Simulation summary

- T2-Ta5B2Si [I4/mcm]: PET-OMat-S (machine-learned potential) unit cell volume (Z = 4) 452.0 Å³
- MoNiAl2 [P4/mmm, tetragonal]: MS2 cell volume V 53.87 Å³, number of atoms in the cell 4
- Ti4NiCu3 [Pmm2, orthorhombic]: PBEsol volume of the conventional unit cell (Z = 1) 109.0 Å³
- In [P63/mmc]: revPBE+D3(BJ) unit cell volume (2 atoms) 52.28 Å³
- Y6InBiCO [F-43m, cubic]: HSE06 unit-cell volume 905.2 Å³, number of atoms in the cell 40
- BaMgRuP [P4/nmm, tetragonal]: r2SCAN+rVV10 unit cell volume 207.8 Å³, number of formula units Z 2, volume per atom 25.97 Å³
- Cu5FeO4 [I-4m2]: HSE06 unit-cell volume (20 atoms) 358.6 Å³
- hexagonal close-packed Ti: PBEsol conventional cell volume 33.36 Å³, number of atoms in the cell 2
- TiAu2Cu [P4/mmm, tetragonal]: mBEEF cell volume V (Z = 1) 61.43 Å³, volume per atom 15.36 Å³
- ScCr3As3 [P4/nmm]: r2SCAN+rVV10 volume of the unit cell (14 atoms) 252.7 Å³, volume per atom 18.05 Å³
- La3Zn2Ge4 [C2/m, monoclinic]: r²SCAN conventional cell volume 411.7 Å³, number of formula units Z 2, volume per atom 22.87 Å³
- W3Ru [Immm, orthorhombic]: r²SCAN volume of the unit cell 123.4 Å³, number of atoms in the cell 8
- Co7Zn [Fm-3m, cubic]: r²SCAN cell volume 356.8 Å³, number of atoms in the cell 32
- AgCrF4 [P21/c, monoclinic]: HSE06 unit cell volume 164.6 Å³, number of formula units Z 2
- AuMg4 [I4/mmm, tetragonal]: MACE-MPA-0 (machine-learned potential) unit-cell volume 206.1 Å³, number of atoms in the cell 10
- LiSr2SiO4F [P21/m, monoclinic]: r²SCAN unit cell volume 226.6 Å³, number of atoms in the cell 18, volume per atom 12.59 Å³
- La2TiZnAs2O2 [P-4m2, tetragonal]: PBEsol conventional cell volume (Z = 1) 148.7 Å³, volume per atom 18.59 Å³
- CsYIn2Cl6 [R3, rhombohedral]: r2SCAN+rVV10 unit cell volume (hexagonal axes, 30 atoms) 987.6 Å³
- MgSc4Al6O16 [C2/m, monoclinic]: PBE0 unit cell volume (54 atoms) 603.2 Å³
- LiCaZrAu [F-43m]: PET-MAD-S 1.6 (machine-learned potential) conventional cell volume (16 atoms) 334.1 Å³
- TiGe2 [Cmcm]: r²SCAN unit-cell volume 193.1 Å³, number of formula units Z 4
- RePd2 [Cmcm, orthorhombic]: PBEsol cell volume (12 atoms) 172.1 Å³
- Sc3Cu2Li [P4/mmm, tetragonal]: PET-OMAD-S (machine-learned potential) conventional cell volume (Z = 1) 106.8 Å³
- Ga2PAs [P3m1]: GFN1-xTB (tight binding) conventional cell volume 92.72 Å³, number of formula units Z 1